compound	symmetry	theory	result
LaPt2Si	No. 63	r²SCAN	unit cell volume (Z = 4) 319.8 Å³; volume per atom 19.99 Å³
K3Ba70(BO3)24P23	P-3m1	r²SCAN	volume of the unit cell (192 atoms) 4347 Å³
Fe4As3PSe4	P1	PBEsol	unit cell volume 181.0 Å³; number of atoms in the cell 12; volume per atom 15.08 Å³
LaNbS4	No. 42	r2SCAN+rVV10	cell volume 1145 Å³; number of formula units Z 8; volume per atom 23.86 Å³
Ru3Zn2Si	No. 65	HSE06	volume of the conventional unit cell (12 atoms) 156.2 Å³
Nb2IrCo3	No. 166	r²SCAN	unit-cell volume (hexagonal axes, 18 atoms) 239.4 Å³
Mn3W2O8	No. 15	r2SCAN+U	unit cell volume 669.8 Å³; number of formula units Z 4
chromic fluoride	No. 167	r2SCAN+U	volume of the conventional unit cell (hexagonal axes, 24 atoms) 278.4 Å³
LaRhSi3	No. 107	r²SCAN	cell volume V 180.0 Å³; number of formula units Z 2
InMoO3	No. 155	r2SCAN+U	unit cell volume (hexagonal axes) 372.9 Å³; number of formula units Z 6
TiTaTe4	No. 164	PBE+D3(BJ)	unit cell volume 150.6 Å³; number of formula units Z 1; volume per atom 25.10 Å³
TiRu3B2	No. 6	r²SCAN	cell volume (Z = 7) 479.2 Å³
ScAlO3	R32	PBEsol	unit cell volume (hexagonal axes) 301.8 Å³; number of atoms in the cell 30
orthorhombic tridymite (silicon(IV) oxide)	No. 20	BKS (force field)	unit cell volume (Z = 8) 355.1 Å³; volume per atom 14.80 Å³
TlBi3Te2I6	Pc	r2SCAN+rVV10	cell volume 976.3 Å³; number of atoms in the cell 24
NaGaTe2	No. 66	PET-MAD-S 1.6 (machine-learned potential)	unit cell volume 511.6 Å³; number of atoms in the cell 16
UFeGa5	No. 123	r²SCAN	unit cell volume 123.3 Å³; number of atoms in the cell 7
MnZr2MoB8	No. 47	PET-OMat-S (machine-learned potential)	unit cell volume (Z = 1) 111.2 Å³; volume per atom 9.267 Å³
In4Ga2P3As3	No. 156	LDA	unit-cell volume (12 atoms) 293.7 Å³; volume per atom 24.47 Å³
Sr2Ga3Al	P-6m2	r²SCAN	cell volume V (6 atoms) 157.5 Å³; volume per atom 26.25 Å³
C40 vanadium disilicide	No. 181	r²SCAN	unit-cell volume 112.4 Å³; number of atoms in the cell 9; volume per atom 12.49 Å³
Ba2YGaTe5	No. 36	rVV10	unit cell volume (Z = 4) 1313 Å³
PtSeO4	Cmcm	PBEsol	unit cell volume 281.9 Å³; number of atoms in the cell 24
MnFe2Pd4Pt5	No. 25	SevenNet-l3i5 (machine-learned potential)	unit cell volume 178.6 Å³; number of formula units Z 1
K2InH5	No. 123	PBEsol	conventional cell volume (8 atoms) 137.8 Å³
TiMo2ReS8	No. 25	r2SCAN+D3(BJ)	volume of the conventional unit cell 213.7 Å³; number of atoms in the cell 12
MgPd2	No. 63	r2SCAN+rVV10	unit cell volume 182.9 Å³; number of formula units Z 4; volume per atom 15.24 Å³
CdHg6Se7	No. 160	HSE06	unit cell volume (hexagonal axes, Z = 3) 1235 Å³; volume per atom 29.41 Å³
ScInAl2O6	No. 164	SevenNet-l3i5 (machine-learned potential)	cell volume V (10 atoms) 109.1 Å³
MoGaAl4	No. 182	r²SCAN	volume of the conventional unit cell (Z = 2) 182.5 Å³; volume per atom 15.21 Å³
BaAlGa	No. 187	PBE+D3(BJ)	volume of the conventional unit cell (3 atoms) 88.63 Å³; volume per atom 29.54 Å³
PdPt2Ni5	No. 65	PBEsol	cell volume 195.1 Å³; number of atoms in the cell 16